Computed values

Q: What does Quantum ESPRESSO (PBE, unrelaxed) give for NiAl (B2) at Al richness 0.8?
A: The dominant-facet area fraction is 84.8 %, the average work function is 4.80 eV and the WF spread is 213 meV.